Calculated properties

Calculations on hole self-trapping in ilmenite-type ZnTiO3 [R-3, rhombohedral] with DFT-r2SCAN yield a trapping energy of 0.26 eV, a level above valence band of 0.93 eV, a distortion energy of 0.67 eV and a hopping barrier of 0.07 eV.

Calculations on electron carriers in K2AgTaS4 [Fddd, orthorhombic] with r2SCAN + spin-orbit coupling yield a Seebeck coefficient at 900 K (doping 1e+18 per cm³) of -770 μV/K, a Seebeck coefficient at 900 K (doping 1e+19 per cm³) of -572 μV/K, a Seebeck coefficient at 900 K (doping 1e+20 per cm³) of -374 μV/K and a Seebeck coefficient at 900 K (doping 1e+21 per cm³) of -178 μV/K.

With DFT-r2SCAN, we obtain for Ca2IrGe2 [C2/m, monoclinic] a states at the Fermi level per eV per atom of its element (Ca 3d) of 0.26, a states at the Fermi level per eV per atom of its element (Ir 5d) of 0.43, a states at the Fermi level per eV per atom of its element (Ge 4s) of 0.019 and a states at the Fermi level per eV per atom of its element (Ge 4p) of 0.31.

Calculations on CsRbCl2F8 [I-4, tetragonal] with DFT-r2SCAN yield a distance to the next valence band of 0.42 eV.

Calculations on ZnIn2GeN4 [I-42m] with DFT-r2SCAN yield a shear modulus of 72 GPa and a Young's modulus of 187 GPa.

With r2SCAN+rVV10, we obtain for TlGdS2 [P63/mmc] a net magnetic moment of 0.00 μB/atom.

With SevenNet-l3i5 (machine-learned potential), we obtain for CdSiTeO6 [P312] (remark: without LO-TO splitting) a highest zone-center phonon frequency of 703 cm-1.

Calculations on Ni2RhIn3 [Cmmm] (double counting: fixed, bands: r2scan, kelvin: 600) with r2SCAN+DMFT at 600 K with a fixed double counting, paramagnetic yield a paramagnet's gap by DMFT of 0.0 eV, a mass enhancement by DMFT of 1.22, an electronic heat capacity coefficient γ by DMFT, per formula unit of 6.8 mJ/(mol K²), a paramagnet's largest lasting local moment along one axis by DMFT of 0.06 μB and a largest instantaneous local moment along one axis by DMFT of 1.15 μB.

Calculations on FeNiAl2 [P4/mmm, tetragonal] with DFT-r2SCAN yield a volume of 11.6 Å³/atom.

With strained cells' levels (r2SCAN, without spin-orbit coupling), we obtain for Li2GeTe3 [Cmc21] an electrons' deformation potential of 1.7 eV.

With DFT-r2SCAN, we obtain for PdZn5 [Cmmm, orthorhombic] a width of hyperbolic range of 0.00 eV and a mean interband ε2 from 800 to 2500 nm of 19.

With DFT-HSE06, we obtain for the (110) facet of Pt5Ag [P4/mmm, tetragonal] (d_slab = 5.9 Å) a density of states within about 0.2 eV of the Fermi level of 0.674 states/eV per atom.